First-principles data

| Formula | Space group | Theory | Result |
|---|---|---|---|
| rhombohedral Sn₂InCu | R3m | DFT-r2SCAN | conventional cell volume (hexagonal axes) 292.0 Å³; number of formula units Z 3 |
| RbSrF3 | Pnma | DFT-r2SCAN | conventional cell volume 376.0 Å³; number of formula units Z 4 |